| compound | symmetry | method | result |
|---|---|---|---|
| Ni3IrGa2 | P2/m | r²SCAN | electrons per atom (filled shells, Ga 4p) 2.4; band centre from the Fermi level (filled shells, Ga 4p) -4.76 eV |
| Mg2Co3Sb | No. 166 | r²SCAN | sizes of spin moments (with spin-orbit coupling, Co) 1.63 μB |